Simulation summary

Q: What does LDA give for In4PAsBi2 (P-42m, No. 111) (using the In4PAsSb2 cell parameters)?
A: The density of states within about 0.2 eV of the Fermi energy is 0.051 states/eV per atom.

Task: estimate the r2SCAN with HSE06 band edges result for Gd on Na's site in Na3BP2 (P21/c) (site 4e at 0.24 0.07 0.98, in the growth that favours it most).
Answer: E_f(q = +1, E_F = E_VBM) 0.97 eV, E_f(q = 0, E_F = E_VBM) 2.67 eV, E_f(q = -1, E_F = E_VBM) 4.95 eV and E_f(q = -2, E_F = E_VBM) 7.60 eV

Q: What does PBEsol give for CaPdGa2Ge (I4mm, No. 107)?
A: The bulk modulus is 80 GPa.

Q: What does HSE06 give for C9H10ClF2NPd (P-1)?
A: The calculated bandgap energy is 4.22 eV.

Q: What does r2SCAN give for Sr8Cr3N8 (C2/m, No. 12)?
A: The stiffness coefficient c44 is 33.8 GPa, the stiffness coefficient c55 is 31.2 GPa, the stiffness coefficient c66 is 34.1 GPa, the stiffness coefficient c15 is 7.3 GPa, the stiffness coefficient c25 is -1.2 GPa and the stiffness coefficient c35 is 5.7 GPa.

Q: What does r2SCAN give for Y8CP3Se3 (R-3m, No. 166)?
A: The average Bader volume per Y atom is 18.1 Å^3, the average Bader volume per C atom is 22.5 Å^3, the average Bader volume per P atom is 31.7 Å^3 and the average Bader volume per Se atom is 32.8 Å^3.

Task: estimate the PBEsol+DMFT result for La2FeIr4Si3 (P-4m2, No. 115) (remark: not the ground state).
Answer: calculated bandgap energy 0.00 eV

Q: What does r2SCAN+rVV10 give for hexagonal dysprosium(0001) grown on monoclinic tantalum ditelluride (20-1)?
A: The work of separation is 2.48 J m-2, the minimum atom–atom distance between film and substrate is 3.01 angstrom and the work function difference (Dy minus TaTe2) is -1.69 eV.

Task: estimate the r2SCAN result for HfPt8Cu2 (C2/m).
Answer: mean imaginary dielectric constant ε₂ due to interband transitions at wavelengths of 800 to 2500 nm 65

Task: estimate the r2SCAN+rVV10 result for C2H6N2O2 (P21/c).
Answer: E_form -0.41 eV/atom

Task: estimate the r2SCAN result for NbBe2 (Fd-3m, No. 227).
Answer: bulk modulus 159 GPa

Task: estimate the r2SCAN+rVV10 with HSE06 band edges result for an Al vacancy (V_Al) in Cu2Al2Te3Se (C2, No. 5) (in the growth environment that most promotes this defect) (remark: further charges may be stable).
Answer: E_f(q = -2, E_F = E_VBM) 3.40 eV and E_f(q = -3, E_F = E_VBM) 4.30 eV